| Formula | Symmetry | System | Method | Remark | Result |
|---|---|---|---|---|---|
| cubic ScRh3(110) contact on orthorhombic AlGaN2(100) [wurtzite (11-20)] | - | - | r2SCAN+rVV10 with HSE06 band edges | this method failed a lab check: a barrier's change between two metals on one substrate | barrier height Φ_Bn 2.09 eV; barrier height Φ_Bp 2.30 eV |
| Ca3Ag4In7 | C2/m | - | DFT (r2SCAN) | - | cell volume per atom 24 A^3/atom |
| InAl3As4 | P-43m | holes | r2SCAN + spin-orbit coupling | - | Seebeck coefficient at 900 K and a carrier concentration of 1e+18 cm⁻³ 692 μV/K; Seebeck coefficient at 900 K and a carrier concentration of 1e+19 cm⁻³ 494 μV/K; Seebeck coefficient at 900 K and a carrier concentration of 1e+20 cm⁻³ 301 μV/K; Seebeck coefficient at 900 K and a carrier concentration of 1e+21 cm⁻³ 139 μV/K |
| Hf3Se2 | I4/mmm | - | DFT (r2SCAN) | - | TCR at 300 K 0.35 % per K; electrical resistivity at 77 K 5.6 μΩ·cm; 300 K resistivity of a 8 nm line along the most conductive of the three axes 39 μΩ·cm; current-weighted carrier mean free path ℓ (300 K) 9.8 nm; Drude relaxation time at 300 K 14 fs; Wiedemann–Franz electronic thermal conductivity at 300 K 26 W/m-K |
| CuIn4 | Pm-3m | - | PET-OMat-S (machine-learned potential) | - | lowest zone-center optical phonon frequency (negative if imaginary) 11.60 1/cm |
| Rh7Pt | Fm-3m | - | DFT (r2SCAN) | - | cell volume per atom 14 A^3/atom |
| AuMn2Zn | I-4m2 | - | r2SCAN+rVV10 | not the ground state | mean density of states in a window of roughly ±0.2 eV centred on E_F 0.579 states/eV per atom; mean magnitude of the group velocity on the Fermi surface 4.862 10⁵ m/s; degree of spin polarisation around E_F -48.58 %; maximum site-projected spin moment 4.049 μ_B |
| RbTl4I5 | Immm | - | r2SCAN+rVV10 | - | centroid of the occupied I 5p PDOS (E_VBM = 0) -1.54 eV |
| KSrUCl6 | P-31c | - | r2SCAN+U | - | minimum uranium–chlorine bond distance d_min 2.78 Å; minimum strontium–chlorine bond distance d_min 2.90 Å; minimum potassium–chlorine bond distance d_min 3.18 Å |
| Cs2SbBr6Cl | Fm-3m | - | r2SCAN+rVV10 | - | cell volume per atom 36 A^3/atom |
| TiW4Cr | C2/m | - | DFT (r2SCAN) | - | optical absorption per unit volume of a small spherical particle in water between 400 and 700 nm 11 μm²/μm³; optical absorption per unit volume of a small spherical particle in water between 700 and 1350 nm 3.9 μm²/μm³ |
| Cd2HgZn3S6 | P3m1 | +1% equibiaxial strain in (10-10) | DFT (PBEsol) | - | strain energy per atom 1.442 meV per atom; average in-plane stress (tensile positive) 1.049 GPa |
| V4GaC2P | P-6m2 | - | DFT (r2SCAN) | - | shear modulus of elasticity 139 GPa; Young's modulus of elasticity 340 GPa; lateral contraction ratio ν 0.22; ρ 5.97 g/cm^3; bulk modulus of elasticity 205 GPa; Ranganathan–Ostoja-Starzewski anisotropy index 0.31 |
| GaAl3P4 | P-43m | - | DFT (r2SCAN) | - | α_V/3 at 100 K 0.3 ppm/K; α_V/3 at 200 K 2.7 ppm/K; α_V/3 at 300 K 4.0 ppm/K; α_V/3 at 400 K 4.5 ppm/K; α_V/3 at 500 K 4.8 ppm/K; α_V/3 at 700 K 5.1 ppm/K |
| CdZnSnSb2Te | P3m1 | temperature: 300 | scattering in proportion to the density of states in r2SCAN | - | thermoelectric power of the undoped compound at 300 K, with relaxation time inversely proportional to the density of states -98 μV/K |
| Sc3ZrIr4 | R-3m | - | DFT (r2SCAN) | - | cell volume per atom 17 A^3/atom |